First-principles data

ordered SnS0.5Se0.5 (P2_1/m) was studied in PBEsol, where its unit cell volume (8 atoms) equals 196.9 Å³.
IrNdSi3 (I4mm) was studied in MACE-MPA-0 (machine-learned potential), where its unit-cell volume equals 179.5 Å³, its number of atoms in the cell equals 10 and its volume per atom equals 17.95 Å³.